First-principles data

K2PdSe2 [Immm] by PET-OMat-S (machine-learned potential) → unit cell volume 279.8 Å³, number of formula units Z 2, volume per atom 27.98 Å³
ordered GaP0.75Sb0.25 [Amm2] by r2SCAN meta-GGA → unit cell volume (16 atoms) 356.3 Å³
NaSnSb [P6_3mc] by DFT (PBE) → unit cell volume 196.0 Å³, number of formula units Z 2
Li2MnN2 [I4_1/amd] by r2SCAN meta-GGA → unit cell volume (20 atoms) 156.6 Å³